{"compound": "orthorhombic PdRuO4", "space_group": "Cmmm", "method": "r2SCAN", "largest sphere-integrated spin magnetisation [μB]": 0.98}